Calculations on rhombohedral Ba2CoGa (space group R3m, no. 160) with hybrid DFT (HSE06) yield a conventional cell volume (hexagonal axes, Z = 3) of 428.6 Å³.